Simulation summary

At the r2SCAN+U level, CoGa2O5 (space group C2/m, No. 12) shows a unit cell volume of 1332 Å³, a number of formula units Z of 16 and a volume per atom of 10.41 Å³.
According to PET-OMAD-S (machine-learned potential), NiAuAg6In4 (space group Cm) has a cell volume of 422.7 Å³ and a number of formula units Z of 2.